DFT results

[r2SCAN+rVV10] hexagonal WC (10-10) on an orthorhombic Cu2GeTe3 (010) substrate: W_sep = 1.43 J m-2, minimum distance across the interface d_min = 2.01 Å, V_CPD = 0.80 eV
[r2SCAN+rVV10] hexagonal Si3N4 (0001) on a cubic PbSe (111) substrate, lattice match 2: W_sep = 1.52 J m-2, minimum distance across the interface d_min = 2.42 Å, interface dipole barrier = 1.73 eV
[r2SCAN+rVV10] cubic LaMg2 (110) on a tetragonal AgInS2 (101) substrate (remark: this method failed a lab check: work of separation): W_sep = 2.29 J m-2
[r2SCAN+rVV10] Al (001)/rhombohedral trifluoride-structured AlF3 (10−10) interface (remark: this method failed a lab check: a work of adhesion's change between two substrates): W_sep = 0.14 J m-2, metal–substrate work of adhesion Wa (not exceeding 2σ_metal) = 0.14 J m-2, contact angle (CA) = 152 deg
[r2SCAN+rVV10] cubic V3Si (100) on an α-V3S (100) substrate: W_sep = 4.57 J m-2, minimum distance across the interface d_min = 2.24 Å, V_CPD = 0.192 eV
[r2SCAN+rVV10] CuAu-I-type MnPt (110) on an orthorhombic Na3AgO2 (001) substrate (remark: this method failed a lab check: work of separation): W_sep = 1.21 J m-2
[r2SCAN+rVV10] hexagonal Be (10-10) on an orthorhombic Mg2SiO4 (100) substrate (remark: this method failed a lab check: work of separation): W_sep = 1.02 J m-2
[r2SCAN+rVV10] orthorhombic PbCl2 (100) on a tetragonal Ba2SnO4 (001) substrate: W_sep = 0.34 J m-2, minimum distance across the interface d_min = 2.25 Å, interface dipole barrier = 2.60 eV
[r2SCAN+rVV10] B1 HoAs (100) on a t-HfO2 (001) substrate (remark: this method failed a lab check: work of separation): W_sep = 0.87 J m-2
[r2SCAN+rVV10] cubic MgAu (111) on a rhombohedral Bi2Te3 (0001) substrate (remark: this method failed a lab check: work of separation): W_sep = 0.756 J m-2
[r2SCAN+rVV10] cubic NbC (100) on a fcc Cu (100) substrate: W_sep = 2.35 J m-2, minimum distance across the interface d_min = 1.99 Å, V_CPD = -0.997 eV
[r2SCAN+rVV10] cubic HfB12 (100) on an orthorhombic AlGaN2 (100) [wurtzite (11-20)] substrate (remark: this method failed a lab check: work of separation): W_sep = 3.32 J m-2